Task: estimate the r2SCAN meta-GGA result for ZrScInAl in #139.
Answer: cell volume 329.7 Å³ and number of formula units Z 4